Compound; Space group; Method; Cell volume [Å³]; Number of atoms in the cell
K2AgVCl6; #164; r2SCAN; 275.2; 10